{"formula": "Li8SnPbO8", "sg": "Amm2", "xc": "PET-OMAD-S+D3(BJ) (machine-learned potential)", "cell volume [Å³]": 368.8, "number of formula units Z": 2, "volume per atom [Å³]": 10.25}
{"formula": "scandium fluoride", "sg": "Pnma", "xc": "DFT-r2SCAN", "cell volume [Å³]": 170.2, "number of formula units Z": 4, "volume per atom [Å³]": 10.64}
{"formula": "HoCrAs", "sg": "Pnma", "xc": "DFT-PBE", "cell volume [Å³]": 226.0, "number of formula units Z": 4}
{"formula": "Ti9N", "sg": "P63/mmc", "xc": "DFT-r2SCAN", "cell volume (20 atoms) [Å³]": 316.8}
{"formula": "sudovikovite (platinum diselenide)", "xc": "rev-vdW-DF2", "cell volume [Å³]": 61.74, "number of atoms in the cell": 3}
{"formula": "Rb2Ge2O5", "sg": "R32", "xc": "r2SCAN+rVV10", "cell volume (hexagonal axes) [Å³]": 515.7, "number of formula units Z": 3}
{"formula": "Sr3Al3Si2", "sg": "Cmcm", "xc": "DFT-r2SCAN", "cell volume (Z = 4) [Å³]": 857.9, "volume per atom [Å³]": 26.81}
{"formula": "B4NPSb2", "sg": "R3m", "xc": "DFT-PBE", "cell volume (hexagonal axes, Z = 3) [Å³]": 333.5, "volume per atom [Å³]": 13.90}
{"formula": "NaAgCo2O4", "sg": "P-1", "xc": "PET-OMAD-S (machine-learned potential)", "cell volume (8 atoms) [Å³]": 78.89, "volume per atom [Å³]": 9.861}
{"formula": "π-samarium borate", "sg": "C2/c", "xc": "DFT-r2SCAN", "cell volume (60 atoms) [Å³]": 693.6}
{"formula": "MgNi2Al2", "sg": "P4/mbm", "xc": "DFT-r2SCAN", "cell volume [Å³]": 134.6, "number of formula units Z": 2}
{"formula": "MgCdZn2Te4", "sg": "P3m1", "xc": "DFT-PBEsol", "cell volume [Å³]": 246.3, "number of atoms in the cell": 8}
{"formula": "trirutile-type magnesium tantalate", "xc": "BLYP", "cell volume [Å³]": 215.6, "number of formula units Z": 2}
{"formula": "HfNb2C2", "sg": "C2/m", "xc": "DFT-PBEsol", "cell volume [Å³]": 136.0, "number of atoms in the cell": 10, "volume per atom [Å³]": 13.60}
{"formula": "CdSnTe2", "sg": "R-3m", "xc": "MACE-MPA-0 (machine-learned potential)", "cell volume (hexagonal axes) [Å³]": 368.6, "number of formula units Z": 3, "volume per atom [Å³]": 30.72}
{"formula": "AsOF", "sg": "P-1", "xc": "rVV10", "cell volume [Å³]": 92.74, "number of atoms in the cell": 6, "volume per atom [Å³]": 15.46}
{"formula": "PbSnTi2O6", "sg": "P4/mmm", "xc": "DFT-r2SCAN", "cell volume (Z = 1) [Å³]": 121.4, "volume per atom [Å³]": 12.14}
{"formula": "BePb3S3Se", "sg": "Pmmm", "xc": "DFT-r2SCAN", "cell volume (Z = 1) [Å³]": 193.2, "volume per atom [Å³]": 24.15}
{"formula": "ordered InSb0.75P0.25", "sg": "P-43m", "xc": "PET-MAD-S 1.6 (machine-learned potential)", "cell volume [Å³]": 259.6, "number of atoms in the cell": 8}
{"formula": "ordered Mg0.5Zn0.5O", "sg": "Cmmm", "xc": "DFT-PBE", "cell volume (16 atoms) [Å³]": 205.3, "volume per atom [Å³]": 12.83}
{"formula": "Hf2WAu", "sg": "Cmmm", "xc": "SOGGA", "cell volume [Å³]": 145.5, "number of atoms in the cell": 8}
{"formula": "HfZrTa2V4Ge4", "sg": "I4mm", "xc": "SCAN+rVV10", "cell volume (24 atoms) [Å³]": 372.4}
{"formula": "CdF2", "sg": "P-3m1", "xc": "r2SCAN+rVV10", "cell volume [Å³]": 41.67, "number of atoms in the cell": 3, "volume per atom [Å³]": 13.89}
{"formula": "MgPd5Al4", "sg": "P4/mmm", "xc": "PET-MAD-S 1.6 (machine-learned potential)", "cell volume (10 atoms) [Å³]": 145.7}